With PBEsol0, we obtain for BiBrCa4Te2 in I4/mmm a volume of the conventional unit cell (16 atoms) of 500.6 Å³.
Calculations on BeHMgSb in P3m1 with PBEsol yield a volume of the unit cell of 60.71 Å³ and a number of atoms in the cell of 4.
With r²SCAN+rVV10, we obtain for Nb3Rh7 in C2/m a volume of the conventional unit cell of 293.0 Å³ and a number of atoms in the cell of 20.
With r2SCAN, we obtain for Au2Ta in I4/mmm a unit cell volume (Z = 2) of 104.5 Å³.
With r²SCAN+rVV10, we obtain for Ga2Te3 in Cc a conventional cell volume (20 atoms) of 623.4 Å³.
With BEEF-vdW, we obtain for BInPSb in P3m1 a conventional cell volume of 90.16 Å³, a number of formula units Z of 1 and a volume per atom of 22.54 Å³.
With PBEsol, we obtain for IIn in Cmcm a unit cell volume (Z = 4) of 277.2 Å³ and a volume per atom of 34.65 Å³.
With r2SCAN, we obtain for NiSi3Ti3 in C2/m a unit cell volume (Z = 4) of 395.6 Å³.